DFT results

| Crystal | Space group | Case | Functional | Remark | Result | measured |
|---|---|---|---|---|---|---|
| fluorite-type nickel disilicide | - | -0.75% biaxial strain in the (110) plane | r²SCAN | - | room-temperature resistivity 11.4 μΩ cm | unstrained NiSi2 (Fm-3m): resistivity 50 μΩ cm (approximate) |
| BaAg2Sn | R-3m | - | GGA-PBEsol | without LO-TO splitting | top zone-centre optical mode 151 cm^-1 | - |
| Ca₅MgTe₆ | #12 | fluorine incorporated on the tellurium sublattice (F_{Te}), site 4i at 0.26 0 0.74 | r²SCAN+rVV10 with HSE06 band edges | - | number of singly occupied orbitals in the +1 charge state 0.00; number of singly occupied orbitals in the 0 charge state 1; number of singly occupied orbitals in the -1 charge state 0.00 | - |
| VRh₆Zn | #123 | - | r²SCAN | - | real part ε_1 of the complex permittivity for 633 nm light -22; ε″(633 nm) 52 | - |